Compound; Space group; Functional; Result
trigonal Cu2YKP2; P-3m1, trigonal; r2SCAN; mean energy of the filled phosphorus 3p states measured from the Fermi level -3.43 eV
Y6BiSe3S2; C2/m; r2SCAN; "mean energy of the filled selenium 4p states measured from the Fermi level -5.02 eV; S 3p electron count per atom (filled states) 4.6; mean energy of the filled sulfur 3p states measured from the Fermi level -5.69 eV"
La8PSe4S3; R-3m; r2SCAN+rVV10; "mean energy of the filled selenium 4p states measured from the Fermi level -4.23 eV; S 3p electron count per atom (filled states) 4.5; mean energy of the filled sulfur 3p states measured from the Fermi level -4.71 eV"
RbGdCuS3; Cmcm; r2SCAN+rVV10; "mean energy of the filled copper 3d states measured from the Fermi level -2.57 eV; S 3p electron count per atom (filled states) 4.8; mean energy of the filled sulfur 3p states measured from the Fermi level -2.23 eV"
lautite (CuAsS); -; r2SCAN; mean energy of the filled sulfur 3p states measured from the Fermi level -4.85 eV
monoclinic ThCuSrSe4; P21/m, monoclinic; r2SCAN+rVV10; mean energy of the filled selenium 4p states measured from the Fermi level -3.29 eV
Y3As2P; P-3m1; r2SCAN; mean energy of the filled phosphorus 3p states measured from the Fermi level -2.37 eV
monoclinic NbTeSe2; P2/m, monoclinic; r2SCAN+rVV10; mean energy of the filled selenium 4p states measured from the Fermi level -3.51 eV